DFT results

Calculations on ScCd3 [P63/mmc] with DFT (r2SCAN) yield a temperature coefficient of resistance (TCR) at room temperature of 0.35 % per K, a specific electrical resistance at 77 K of 3.6 μΩ cm, a ρ_wire (8 nm, 300 K, best of three axes) of 34 μΩ cm, a current-weighted electron mean free path at room temperature of 8.3 nm, a Drude scattering time τ at room temperature of 13 fs and an electron thermal conductivity ke at room temperature (WF law) of 39 W m⁻¹ K⁻¹.

Calculations on PdSrP [P6₃/mmc] with DFT (r2SCAN) yield a temperature coefficient of resistance (TCR) at room temperature of 0.36 % per K, a specific electrical resistance at 77 K of 4.4 μΩ cm, a ρ_wire (8 nm, 300 K, best of three axes) of 27 μΩ cm, a current-weighted electron mean free path at room temperature of 7.0 nm, a Drude scattering time τ at room temperature of 8.2 fs and an electron thermal conductivity ke at room temperature (WF law) of 28 W m⁻¹ K⁻¹.

With PBEsol+SOC, we obtain for ThPtGa [P-62m] a temperature coefficient of resistance (TCR) at room temperature of 0.34 % per K, a specific electrical resistance at 77 K of 8.1 μΩ cm, a ρ_wire (8 nm, 300 K, best of three axes) of 46 μΩ cm, a current-weighted electron mean free path at room temperature of 11 nm, a Drude scattering time τ at room temperature of 18 fs and an electron thermal conductivity ke at room temperature (WF law) of 18 W m⁻¹ K⁻¹.

With PBEsol+SOC, we obtain for TiPdPtAu [I-4m2] a temperature coefficient of resistance (TCR) at room temperature of 0.37 % per K, a specific electrical resistance at 77 K of 1.6 μΩ cm, a ρ_wire (8 nm, 300 K, best of three axes) of 18 μΩ cm, a current-weighted electron mean free path at room temperature of 14 nm, a Drude scattering time τ at room temperature of 26 fs and an electron thermal conductivity ke at room temperature (WF law) of 66 W m⁻¹ K⁻¹.

Calculations on HfZrC2 [R-3m] with PBEsol+SOC yield a temperature coefficient of resistance (TCR) at room temperature of 0.52 % per K, a specific electrical resistance at 77 K of 0.93 μΩ cm, a ρ_wire (8 nm, 300 K, best of three axes) of 58 μΩ cm, a current-weighted electron mean free path at room temperature of 25 nm, a Drude scattering time τ at room temperature of 32 fs and an electron thermal conductivity ke at room temperature (WF law) of 48 W m⁻¹ K⁻¹.

Calculations on Sc₅Ge₃S [P6₃/mcm] with DFT (r2SCAN) yield a temperature coefficient of resistance (TCR) at room temperature of 0.37 % per K, a specific electrical resistance at 77 K of 14 μΩ cm, a ρ_wire (8 nm, 300 K, best of three axes) of 120 μΩ cm, a current-weighted electron mean free path at room temperature of 3.6 nm, a Drude scattering time τ at room temperature of 15 fs and an electron thermal conductivity ke at room temperature (WF law) of 6.9 W m⁻¹ K⁻¹.

Calculations on SrCoB [P4/nmm] with DFT (r2SCAN) yield a temperature coefficient of resistance (TCR) at room temperature of 0.43 % per K, a specific electrical resistance at 77 K of 2.1 μΩ cm, a ρ_wire (8 nm, 300 K, best of three axes) of 38 μΩ cm, a current-weighted electron mean free path at room temperature of 33 nm, a Drude scattering time τ at room temperature of 75 fs and an electron thermal conductivity ke at room temperature (WF law) of 39 W m⁻¹ K⁻¹.

With PBEsol+SOC, we obtain for ScPd6Sb [P4/mmm] a temperature coefficient of resistance (TCR) at room temperature of 0.35 % per K, a specific electrical resistance at 77 K of 5.3 μΩ cm, a ρ_wire (8 nm, 300 K, best of three axes) of 58 μΩ cm, a current-weighted electron mean free path at room temperature of 11 nm, a Drude scattering time τ at room temperature of 19 fs and an electron thermal conductivity ke at room temperature (WF law) of 27 W m⁻¹ K⁻¹.

Calculations on Al₅IrY [P4/mmm] with DFT (r2SCAN) yield a temperature coefficient of resistance (TCR) at room temperature of 0.38 % per K, a specific electrical resistance at 77 K of 1.6 μΩ cm, a ρ_wire (8 nm, 300 K, best of three axes) of 23 μΩ cm, a current-weighted electron mean free path at room temperature of 16 nm, a Drude scattering time τ at room temperature of 18 fs and an electron thermal conductivity ke at room temperature (WF law) of 59 W m⁻¹ K⁻¹.

With PBEsol+SOC, we obtain for CuHfGe₂ [P4/nmm] a temperature coefficient of resistance (TCR) at room temperature of 0.36 % per K, a specific electrical resistance at 77 K of 3.3 μΩ cm, a ρ_wire (8 nm, 300 K, best of three axes) of 35 μΩ cm, a current-weighted electron mean free path at room temperature of 7.2 nm, a Drude scattering time τ at room temperature of 10 fs and an electron thermal conductivity ke at room temperature (WF law) of 34 W m⁻¹ K⁻¹.

With DFT (r2SCAN), we obtain for Bi₃Sr [Pm3̄m] a temperature coefficient of resistance (TCR) at room temperature of 0.34 % per K, a specific electrical resistance at 77 K of 11 μΩ cm, a ρ_wire (8 nm, 300 K, best of three axes) of 57 μΩ cm, a current-weighted electron mean free path at room temperature of 3.2 nm, a Drude scattering time τ at room temperature of 2.6 fs and an electron thermal conductivity ke at room temperature (WF law) of 17 W m⁻¹ K⁻¹.

Calculations on Nb2CS MAX phase [P63/mmc] with DFT (r2SCAN) yield a temperature coefficient of resistance (TCR) at room temperature of 0.38 % per K, a specific electrical resistance at 77 K of 6.8 μΩ cm, a ρ_wire (8 nm, 300 K, best of three axes) of 44 μΩ cm, a current-weighted electron mean free path at room temperature of 2.9 nm, a Drude scattering time τ at room temperature of 4.3 fs and an electron thermal conductivity ke at room temperature (WF law) of 16 W m⁻¹ K⁻¹.

With DFT (r2SCAN), we obtain for V₃CP [Cmcm] a temperature coefficient of resistance (TCR) at room temperature of 0.42 % per K, a specific electrical resistance at 77 K of 4.7 μΩ cm, a ρ_wire (8 nm, 300 K, best of three axes) of 42 μΩ cm, a current-weighted electron mean free path at room temperature of 2.3 nm, a Drude scattering time τ at room temperature of 6.9 fs and an electron thermal conductivity ke at room temperature (WF law) of 14 W m⁻¹ K⁻¹.

With DFT (r2SCAN), we obtain for NbAs (niobium monoarsenide) [P6̄m2] a temperature coefficient of resistance (TCR) at room temperature of 0.39 % per K, a specific electrical resistance at 77 K of 2.9 μΩ cm, a current-weighted electron mean free path at room temperature of 22 nm, a Drude scattering time τ at room temperature of 49 fs, an electron thermal conductivity ke at room temperature (WF law) of 28 W m⁻¹ K⁻¹ and a ħω_p of 2.0 eV.

With DFT (r2SCAN), we obtain for CsCl-type ZnRh a temperature coefficient of resistance (TCR) at room temperature of 0.35 % per K, a specific electrical resistance at 77 K of 0.82 μΩ cm, a ρ_wire (8 nm, 300 K, best of three axes) of 15 μΩ cm, a current-weighted electron mean free path at room temperature of 17 nm, a Drude scattering time τ at room temperature of 20 fs and an electron thermal conductivity ke at room temperature (WF law) of 160 W m⁻¹ K⁻¹.

Calculations on Au₂PtMg₃ [P4/mmm] with PBEsol+SOC yield a temperature coefficient of resistance (TCR) at room temperature of 0.34 % per K, a specific electrical resistance at 77 K of 1.9 μΩ cm, a ρ_wire (8 nm, 300 K, best of three axes) of 17 μΩ cm, a current-weighted electron mean free path at room temperature of 13 nm, a Drude scattering time τ at room temperature of 11 fs and an electron thermal conductivity ke at room temperature (WF law) of 85 W m⁻¹ K⁻¹.

Calculations on RhRu₃La₂Ge₄ [P4̄m2] with DFT (r2SCAN) yield a temperature coefficient of resistance (TCR) at room temperature of 0.36 % per K, a specific electrical resistance at 77 K of 4.2 μΩ cm, a ρ_wire (8 nm, 300 K, best of three axes) of 27 μΩ cm, a current-weighted electron mean free path at room temperature of 8.2 nm, a Drude scattering time τ at room temperature of 15 fs and an electron thermal conductivity ke at room temperature (WF law) of 29 W m⁻¹ K⁻¹.

Calculations on TiTaC2 [R-3m] with PBEsol+SOC yield a temperature coefficient of resistance (TCR) at room temperature of 0.47 % per K, a specific electrical resistance at 77 K of 1.2 μΩ cm, a ρ_wire (8 nm, 300 K, best of three axes) of 28 μΩ cm, a current-weighted electron mean free path at room temperature of 7.0 nm, a Drude scattering time τ at room temperature of 9.1 fs and an electron thermal conductivity ke at room temperature (WF law) of 52 W m⁻¹ K⁻¹.

With PBEsol+SOC, we obtain for rock-salt scandium monobismuthide a temperature coefficient of resistance (TCR) at room temperature of 0.36 % per K, a specific electrical resistance at 77 K of 3.6 μΩ cm, a ρ_wire (8 nm, 300 K, best of three axes) of 55 μΩ cm, a current-weighted electron mean free path at room temperature of 17 nm, a Drude scattering time τ at room temperature of 28 fs and an electron thermal conductivity ke at room temperature (WF law) of 33 W m⁻¹ K⁻¹.

With PBEsol+SOC, we obtain for Bi₂Pd₃S₂ [I2₁3] a temperature coefficient of resistance (TCR) at room temperature of 0.35 % per K, a specific electrical resistance at 77 K of 13 μΩ cm, a ρ_wire (8 nm, 300 K, best of three axes) of 98 μΩ cm, a current-weighted electron mean free path at room temperature of 7.1 nm, a Drude scattering time τ at room temperature of 11 fs and an electron thermal conductivity ke at room temperature (WF law) of 12 W m⁻¹ K⁻¹.

Calculations on Ni₂GeSi [Pmc2₁] with DFT (r2SCAN) yield a temperature coefficient of resistance (TCR) at room temperature of 0.38 % per K, a specific electrical resistance at 77 K of 1.3 μΩ cm, a ρ_wire (8 nm, 300 K, best of three axes) of 17 μΩ cm, a current-weighted electron mean free path at room temperature of 14 nm, a Drude scattering time τ at room temperature of 18 fs and an electron thermal conductivity ke at room temperature (WF law) of 74 W m⁻¹ K⁻¹.

With DFT (r2SCAN), we obtain for Ag₃CuTi₈ [P4/mmm] a temperature coefficient of resistance (TCR) at room temperature of 0.37 % per K, a specific electrical resistance at 77 K of 5.8 μΩ cm, a ρ_wire (8 nm, 300 K, best of three axes) of 45 μΩ cm, a current-weighted electron mean free path at room temperature of 6.0 nm, a Drude scattering time τ at room temperature of 14 fs and an electron thermal conductivity ke at room temperature (WF law) of 19 W m⁻¹ K⁻¹.

Calculations on Pt₂MgCa₂ [Immm] with PBEsol+SOC yield a temperature coefficient of resistance (TCR) at room temperature of 0.35 % per K, a specific electrical resistance at 77 K of 2.1 μΩ cm, a ρ_wire (8 nm, 300 K, best of three axes) of 23 μΩ cm, a current-weighted electron mean free path at room temperature of 15 nm, a Drude scattering time τ at room temperature of 21 fs and an electron thermal conductivity ke at room temperature (WF law) of 64 W m⁻¹ K⁻¹.

Calculations on DyZn2 [Imma] with DFT (r2SCAN) yield a temperature coefficient of resistance (TCR) at room temperature of 0.35 % per K, a specific electrical resistance at 77 K of 6.6 μΩ cm, a ρ_wire (8 nm, 300 K, best of three axes) of 37 μΩ cm, a current-weighted electron mean free path at room temperature of 4.8 nm, a Drude scattering time τ at room temperature of 8.0 fs and an electron thermal conductivity ke at room temperature (WF law) of 22 W m⁻¹ K⁻¹.